Simulation summary

AuBaIn₅ (P4/mmm, #123); SG4; unit cell volume (7 atoms): 184.1 Å³; volume per atom: 26.30 Å³
BiLaY (I4/mmm, #139); r²SCAN+rVV10; volume of the unit cell: 366.1 Å³; number of formula units Z: 4
Y2Fe6Co6P7 (P-6); r²SCAN; volume of the unit cell: 251.8 Å³; number of atoms in the cell: 21; volume per atom: 11.99 Å³
BiIrMg₂O₈ (Cmmm, #65); r²SCAN; unit cell volume (Z = 2): 277.9 Å³; volume per atom: 11.58 Å³
half-Heusler HfIrAs (F-43m); HSE06; unit cell volume (Z = 4): 222.6 Å³
Pb4CdS3Se2 (I4mm); HSE06; conventional cell volume (20 atoms): 533.4 Å³
Ba₁₂S₂₈SnZn₁₁Zr₂ (Fmm2, #42); HSEsol; cell volume (216 atoms): 5212 Å³
Sn (I4/mmm, #139); r²SCAN; unit-cell volume: 299.8 Å³; number of atoms in the cell: 8
NbO₆Pb₂Zr (Fm3̄m, #225); MACE-MPA-0 (machine-learned potential); unit cell volume (Z = 4): 573.4 Å³
AuCuZr₂ (P4/mmm, #123); PBEsol; unit cell volume: 72.36 Å³; number of atoms in the cell: 4; volume per atom: 18.09 Å³
F₇InSc₂ (Cmmm, #65); PBEsol; cell volume: 283.1 Å³; number of formula units Z: 2; volume per atom: 14.16 Å³
alpha-SeSn; rev-vdW-DF2; unit-cell volume (Z = 4): 217.9 Å³